Calculated properties

formula  symmetry  case  method  result
Ti8C2N3  R-3m  element: Ti  r²SCAN, harmonic  first phonon band gap edge ratio from r2SCAN (upper/lower, 1 when there is no gap) 1.27; E_ZPE (r2SCAN) 72.0 meV per atom; DFT (r2SCAN) vibrational entropy at T = 298 K 205 J/(mol K); centroid of the Ti-projected phonon DOS calculated with r2SCAN 278 cm^-1; r²SCAN average force constant of titanium 242 N/m; square root of the one-axis MSD of titanium atoms at 0 K calculated with the r²SCAN functional 0.0379 Å
Sc2GeTe4  C2/m  -  r²SCAN, harmonic  first phonon band gap edge ratio from r2SCAN (upper/lower, 1 when there is no gap) 1; E_ZPE (r2SCAN) 21.6 meV per atom; DFT (r2SCAN) vibrational entropy at T = 298 K 300.3 J/(mol K)
MnAs2S4  C2/m  -  harmonic phonons (r²SCAN+rVV10, with PBEsol+U's Born charges)  first phonon band gap edge ratio from r2SCAN (upper/lower, 1 when there is no gap) 1; E_ZPE (r2SCAN) 35.2 meV per atom; DFT (r2SCAN) vibrational entropy at T = 298 K 224.7 J/(mol K); isochoric heat capacity at 298 K from r2SCAN harmonic lattice dynamics 161.0 J/(mol K)
Ti2Si2O7  C2/m  -  harmonic phonons (r²SCAN, with PBEsol+U's Born charges)  first phonon band gap edge ratio from r2SCAN (upper/lower, 1 when there is no gap) 1.17; E_ZPE (r2SCAN) 88.8 meV per atom; DFT (r2SCAN) vibrational entropy at T = 298 K 162 J/(mol K); isochoric heat capacity at 298 K from r2SCAN harmonic lattice dynamics 182 J/(mol K)